Crystal  Symmetry  Case  Method  Remark  Result
double perovskite Ba$_{2}$ZnMoO$_{6}$  -  Ba-site vacancy (VBa), in the growth that favours it most  r2SCAN with HSE06 band edges  further charges may be stable  charge-state +4 formation energy (E$_{F}$ at the VB maximum) 1.47 eV; charge-state +3 formation energy (E$_{F}$ at the VB maximum) 1.15 eV; charge-state +2 formation energy (E$_{F}$ at the VB maximum) 2.04 eV; charge-state +1 formation energy (E$_{F}$ at the VB maximum) 3.41 eV; charge-state 0 formation energy (E$_{F}$ at the VB maximum) 4.67 eV; charge-state -2 formation energy (E$_{F}$ at the VB maximum) 6.56 eV
Dy2OS2  P21/c  N on O's site, in the growth that favours it most  r2SCAN with HSE06 band edges  -  charge-state +3 formation energy (E$_{F}$ at the VB maximum) 0.23 eV; charge-state +2 formation energy (E$_{F}$ at the VB maximum) 0.35 eV; charge-state +1 formation energy (E$_{F}$ at the VB maximum) 0.72 eV; charge-state -1 formation energy (E$_{F}$ at the VB maximum) 2.45 eV